[SCAN] MgCu₂Ga in #123 (remark: doubtful: it relaxed to a cell whose proportions differ from the given one's by over 8%): unit cell volume (4 atoms) = 54.47 Å³
[LAK] terbium iron garnet in #230: unit cell volume = 1952 Å³, number of formula units Z = 8